First-principles data

We ran DFT (r2SCAN) on Ag2Ga2Sn [C2/m] and found that its reflectivity (450 nm) is 74 %, its reflectivity (550 nm) is 74 %, its reflectivity (633 nm) is 73 % and its reflectivity (650 nm) is 73 %.
When rock-salt InAs [Fm-3m] is calculated with DFT-PBEsol, the electron MFP at room temperature is 4.183 nm.